Simulation summary

GGA-PBEsol run on Lu4 S5 Te1 in Pm finished: electron band mass = 0.46 m_e
vdW-DF-cx run on CaZnW₂O₈ (calcium zinc tungsten oxide) in I4̄ finished: electron band mass = 1.00 m_e
GGA-PBEsol run on CaBi₂HfO₆ (calcium bismuth hafnium oxide) in P6̄m2 finished: electron band mass = 0.64 m_e
r²SCAN run on Cu1 O1 S1 Y1 in Pmmn finished: electron band mass = 0.32 m_e
r²SCAN run on CaTiF6 in Fm-3m finished: electron band mass = 7.90 m_e
r2SCAN+U run on Ba₄Fe₃MoO₁₂ (barium iron molybdenum oxide) in P4/mmm finished: electron band mass = 0.91 m_e
r2SCAN+D3(BJ) run on Br2 H2 Hf2 S1 Te1 in Pm (remark: doubtful) finished: electron band mass = 0.68 m_e
GGA-PBEsol run on ZnTiGeO5 in C2/c (remark: doubtful) finished: electron band mass = 0.89 m_e